Computed values

ZnHg3Se4 (space group Amm2, No. 38) was studied in DFT-LDA, where its volume of the conventional unit cell (16 atoms) equals 446.0 Å³ and its volume per atom equals 27.88 Å³.
In2PtAg (space group P4/mmm, No. 123) was studied in r²SCAN, where its volume of the conventional unit cell (4 atoms) equals 75.45 Å³.
Within r²SCAN, Cd4ZnHgSe6 (space group Cm, No. 8) is found to have a volume of the conventional unit cell (Z = 2) of 668.6 Å³.
YVF5 (space group C2/c, No. 15) was studied in r²SCAN+U, where its volume of the conventional unit cell equals 422.8 Å³, its number of atoms in the cell equals 28 and its volume per atom equals 15.10 Å³.